Calculated properties

Calculations on In2GeTe in I-42d (+1.6% biaxial strain in the (001) plane, other dimensions held) with PET-MAD-S 1.6 (machine-learned potential) yield an energy difference ΔE with respect to the unstrained lattice of 4.798 meV atom⁻¹ and an average in-plane normal stress (+ tensile, − compressive) of 1.435 GPa. Calculations on Ru5Ga6 in Immm with DFT (r2SCAN) yield a distance between the nearest ruthenium and gallium atoms of 2.53 angstrom.